First-principles data

r2SCAN run on platinum boride (Pt4B3) in C2/c finished: volume of the conventional unit cell (28 atoms) = 352.5 Å³, volume per atom = 12.59 Å³
PBE+U run on SnZrO3 in Pm-3m finished: unit cell volume (5 atoms) = 72.65 Å³
MACE-MPA-0 (machine-learned potential) run on TiVMn in Imma finished: unit cell volume = 166.9 Å³, number of atoms in the cell = 12
r2SCAN+rVV10 run on HfSSe in Pm finished: unit cell volume = 285.2 Å³, number of formula units Z = 4
r2SCAN run on Ag1 S1 Se1 Y1 in R-3m finished: volume of the conventional unit cell (hexagonal axes, 24 atoms) = 560.3 Å³, volume per atom = 23.35 Å³
WC run on α-GeTe in R3m finished: volume of the conventional unit cell (hexagonal axes) = 157.4 Å³, number of formula units Z = 3, volume per atom = 26.23 Å³
r2SCAN+rVV10 run on CsPa2Br8 in P-1 finished: conventional cell volume = 437.8 Å³, number of formula units Z = 1
PET-MAD-S 1.6 (machine-learned potential) run on Ti3PtSi4 in P21/m finished: volume of the unit cell (Z = 2) = 237.6 Å³
PBE run on As1 Au1 Cu2 S1 Se3 in Cm finished: volume of the unit cell (Z = 2) = 362.4 Å³
PBE run on tantalum molybdenum zinc germanide (Ta3Mo3ZnGe) in R3 finished: unit cell volume (hexagonal axes) = 389.2 Å³, number of atoms in the cell = 24
Stillinger-Weber (force field) run on CdZn4Se4Te in Imm2 finished: conventional cell volume = 496.3 Å³, number of formula units Z = 2
PET-OMAD-S (machine-learned potential) run on scandium tantalum indium arsenide (ScTaInAs) in Pmmn finished: unit cell volume (8 atoms) = 162.3 Å³